At the DFT-HSE06 level, magnesium zinc oxide (MgZnO2) (P4/mmm) shows a volume of the conventional unit cell of 38.12 Å³ and a number of formula units Z of 1.

According to PBE0-1/3+SOC, BrF2Na (P63/mmc) has a unit-cell volume (Z = 2) of 146.6 Å³ and a volume per atom of 18.33 Å³.

According to DFT (LDA), ZnTe (P63/mmc) has a unit cell volume of 108.9 Å³ and a number of atoms in the cell of 4.

At the DFT-PBEsol level, hafnium zirconium boride (HfZrB2) (Pmc21) shows a unit cell volume of 103.7 Å³, a number of formula units Z of 2 and a volume per atom of 12.96 Å³.

At the DFT-r2SCAN level, the Re-Ni-Ir-Pt compound Re3Ni3IrPt (P-6m2) shows a unit cell volume of 106.0 Å³ and a number of atoms in the cell of 8.

According to N12, magnesium cadmium zinc selenide (Mg2CdZn3Se6) (P3m1) has a cell volume V (12 atoms) of 235.1 Å³.

According to PET-MAD-S 1.6 (machine-learned potential), hafnium oxide (HfO2) (Pca21) has a unit cell volume (12 atoms) of 133.7 Å³.

At the OFR2 level, the Zr-Cu-Ga compound ZrCu2Ga2 (I4/mmm) shows a unit cell volume of 151.3 Å³ and a number of atoms in the cell of 10.

According to HISS, platinum nickel silicide (Pt2NiSi3) (R3m) has a unit cell volume (hexagonal axes, Z = 3) of 270.4 Å³ and a volume per atom of 15.02 Å³.

At the DFT-r2SCAN level, Na6Li6Hf4Ti3S18 (P-1) shows a unit cell volume of 1410 Å³ and a number of formula units Z of 2.

According to rSCAN, rhombohedral BaTiO3 (R3m) has a volume of the conventional unit cell (hexagonal axes, Z = 3) of 196.3 Å³.

According to DFT-HSE06, Pb5S2SeTe2 (I4mm) has a cell volume of 623.0 Å³ and a number of atoms in the cell of 20.